Simulation summary

[r²SCAN+rVV10] tetragonal intermetallic GaSn2Bi in #123: total DOS at the Fermi energy calculated with SOC = 0.38 per eV per atom
[r²SCAN+rVV10] monoclinic cesium potassium thallium chloride CsKTlCl3 in #11: ΔE(VB1–VB2) = 0.00 eV
[r²SCAN] TaNb4Cu4Si4 in I4/m: elastic constant C16 = 4.6 GPa
[r²SCAN] hexagonal manganese boride Mn2B5 in #194: shear elastic modulus = 255 GPa, modulus of elasticity = 595 GPa
[HSE] monoclinic scandium niobium oxide ScNbO4 in #14, wavelength: 193: n(193 nm, HSE06) = 2.26, birefringence Δn (λ = 193 nm, HSE06 bands) = 0.320
[r²SCAN] tetragonal francium copper fluoride FrCuF3 in #127: atomic volume = 18 Å³ per atom
[HSE] trigonal LaZnSiH in #156: atomic volume = 17 Å³ per atom
[r²SCAN] Sr4ZnGa3 in Imm2: L* = 76, CIELAB a* (+ red, − green) = 2, CIELAB b* = 2, CIELAB chroma C* = 3
[optB86b-vdW+U] Cu2CrInO4 in C2/m (remark: not the ground state): magnetic moment per atom = 0.0 μB per atom
[vdW-DF3-opt2] siderite (FeCO3): formation energy = -1.3 eV atom⁻¹ [observed: formation enthalpy = -178.7 kcal/mol (siderite, 298 K)]
[r²SCAN] LaAlIrO6 in P-31c: electron DOS effective mass = 3.4 m_0, effective conduction band density of states (300 K) = 1.6e+20 per cm³, spacing of the two lowest conduction bands in the spin channel of the CBM = 0.00 eV, hole effective mass = 3.5 m_0, mh* (DOS) = 4.9 m_0, Nv at room temperature = 2.7e+20 per cm³
[r²SCAN] tetragonal holmium manganese germanide HoMn2Ge2 in #139: net non-4f magnetic moment = 0.00 μB per formula unit
[r²SCAN] CaAuP in P63/mmc: imaginary dielectric function ε2 (interband only) at 0.5 eV = 12, imaginary dielectric function ε2 (interband only) at 0.75 eV = 12, imaginary dielectric function ε2 (interband only) at 1 eV = 7.2, imaginary dielectric function ε2 (interband only) at 1.25 eV = 5.8, imaginary dielectric function ε2 (interband only) at 1.5 eV = 5.0, imaginary dielectric function ε2 (interband only) at 2 eV = 18
[r²SCAN] orthorhombic lanthanum nickel gallium silicide LaNiGaSi in #63 (remark: without LO-TO splitting): top zone-centre optical mode = 317 cm-1
[r²SCAN] monoclinic CsAgSiO3 in #12: electron mass 11° off the ab-plane normal = 0.52 m_0, effective mass of electrons along the crystallographic b axis = 0.85 m_0, electron effective mass at 11° from the a axis = 1.1 m_0
[r²SCAN] tetragonal intermetallic Y2Cu3AgAl4 in #115: elastic constant C11 = 153 GPa, elastic constant C12 = 57.8 GPa, elastic constant C13 = 81.5 GPa, elastic constant C33 = 139 GPa, elastic constant C44 = 53.0 GPa, elastic constant C66 = 46.6 GPa
[HSE] orthorhombic intermetallic VGa in #63: formation energy = -0.2 eV atom⁻¹
[HSE] orthorhombic NH4CaBr3 in #62: calculated bandgap = 5.5 eV
[r²SCAN] Ca8Ag2Ga in Cm: shortest Ca–Ag distance = 3.03 angstrom, shortest Ca–Ga distance = 3.14 angstrom
[r²SCAN] monoclinic yttrium rhodium germanide Y2RhGe2 in #12: shear elastic modulus = 56.5 GPa, modulus of elasticity = 143 GPa, negative ratio of transverse to axial strain = 0.27, crystallographic density Dx = 6.86 g/cm3, K = 101 GPa, AU = 0.12
[r²SCAN] cubic intermetallic Ba3CaPd in #221: elastic constant C11 = 30.8 GPa, elastic constant C12 = 10.0 GPa, elastic constant C44 = 9.4 GPa
[r²SCAN+rVV10] LiHoTe2 in Fd-3m: atomic volume = 28 Å³ per atom
[r²SCAN+rVV10] orthorhombic cesium magnesium sulfide Cs2Mg3S4 in #72: calculated smallest valence-to-conduction band separation at the same k-point = 3.96 eV
[r²SCAN with HSE06 band edges] β-Si3N4, N antisite on the Si site: unpaired electron number in the q = +1 state = 0.00, unpaired electron number in the q = 0 state = 1, unpaired electron number in the q = -1 state = 0.00, unpaired electron number in the q = -2 state = 1, unpaired electron number in the q = -3 state = 0.00